Computed values

crystal & space group & functional & remark & net moment per formula unit [μB] \\
\hline
LiMg2Al2VO8 & Imm2 & r2SCAN+U & - & 0.00 \\
Ti2CoSr2O7 & Cmcm & r2SCAN+U & - & 0.00 \\
VHfO4 & I-4m2 & DFT-PBEsol & another spin order may be lower & 0.99 \\
MnCo & Pm-3m & DFT (LDA) & - & 3.90 \\
MgAg2I4 & Fd-3m & DFT-PBE & - & 0.00 \\
Hg3NaFr4F12 & Im-3m & DFT-r2SCAN & - & 1.0 \\
CrNaS2 & P-3m1 & DFT (LDA) & other calculations of this phase find no net moment & 3.0 \\
Ir2Np & R-3m & DFT-r2SCAN & - & 0.00 \\